When Sr6ScRu2O12 in C2/m is calculated with DFT-r2SCAN, the main component Vzz of the EFG tensor at Sc is -2.14 ×10²¹ V/m², the Sc-site field-gradient asymmetry parameter is 0.04, the magnitude of CQ(Sc) is 11.4 MHz, the highest zero-field quadrupole resonance frequency of the Sc nuclei is 2.44 MHz, the main component Vzz of the EFG tensor at Ru is 4.41 ×10²¹ V/m² and the Ru-site field-gradient asymmetry parameter is 0.81. We ran DFT-r2SCAN on NbMoSi in Pnma and found that its real part of the relative permittivity at 633 nm is 4.6 and its Im(ε) at 633 nm is 23. When LiCa4P3N6 in Im-3m is calculated with DFT-HSE06, the incompressibility is 64 GPa. When Rh3GeBi2 in Cmc21, no. 36 is calculated with DFT-r2SCAN, the spectral width of the hyperbolic regime is 0.00 eV and the average imaginary part of the interband relative permittivity (800–2500 nm) is 42. When a two-dimensional crystal of InGaSe2 in C2/m, no. 12 (1 layer thick) is calculated with HSE06+D3, the calculated direct gap Eg,dir is 2.625 eV. When a Na dopant on a Zr site in ZrAgZn2 in P4/mmm, no. 123 (site fraction 1/8) is calculated with mBEEF (remark: doubtful: the average over energy may be far from the value at the Fermi level itself, and can even change the other way), the density of states within about 0.4 eV of the Fermi energy is 0.497 states/eV per atom. When CsNa2BiCl6 in R3, no. 146 is calculated with r²SCAN+rVV10, the electron effective mass mn* (density of states) is 1.2 m₀, the CB effective density of states at 300 K is 3.3e+19 per cm³, the gap to the next-higher conduction band is 0.28 eV, the hole effective mass is 8.6 m₀, the mh* (DOS) is 13 m₀ and the Nv at 300 K is 1.2e+21 per cm³. We ran DFT-r2SCAN on creedite (Ca3Al2(SO4)(OH)2F8·2H2O) and found that its bulk-to-shear modulus ratio is 2.06, its longitudinal sound velocity is 6.31 km/s, its shear wave velocity is 3.42 km/s, its Debye sound velocity vD is 3.82 km/s, its T_Debye is 517 K and its κL,min is 1.5 W m-1 K-1. When Ba3SrY2Sb2O12 in R3, no. 146 is calculated with DFT-r2SCAN, the incompressibility is 142 GPa. We ran r²SCAN shifted to the HSE06 gap on Cd4SiS6 in Cc and found that its calculated offset of the absorption onset above the band gap is 0.24 eV, its absorption threshold for vertical transitions at α = 10 μm⁻¹ is 4.07 eV, its direct contribution to the absorption coefficient at 589 nm is 0.00 per μm and its ideal solar cell efficiency for a 0.5 μm thick absorber with direct absorption only is 7.5 %. We ran r²SCAN+U shifted to the HSE06 gap on La4MgTi3O12 in P-1, no. 2 and found that its refractive index along the c axis at 589 nm is 1.38, its n(589 nm) at 43° from the a axis is 2.12 and its n (λ = 589 nm, E at 43° to b) is 2.53. When Pb2BiIrO8 in Cmmm, no. 65 is calculated with DFT-HSE06, the calculated energy gap is 0.00 eV. We ran DFT-r2SCAN on MnRh4ZnGa2 in P4/mmm, no. 123 and found that its plasma energy is 4.24 eV, its RMS Fermi velocity is 5.01 ×10⁵ m/s, its ρ0 × λ is 14.5 ×10⁻¹⁶ Ω m², its ωp,min is 4.04 eV, its Drude plasma energy (maximum over directions) is 4.33 eV and its resistivity scaling figure of merit ρλ for the best axis is 14.0 ×10⁻¹⁶ Ω m². We ran DFT-HSE06 on Er on Au's site in K5AuP2 in P63/mmc (remark: 4f levels left out) and found that its ε(+1/0) − Ev is 0.55 eV and its Ec − ε(+1/0) is 0.68 eV. When Ba7Nb6O21 in R-3m is calculated with DFT-r2SCAN, the ΔEf is -3.18 eV/atom. When VMoSb4 in Cm, no. 8 is calculated with DFT-r2SCAN, the density of states at the Fermi energy is 0.22 per eV per atom.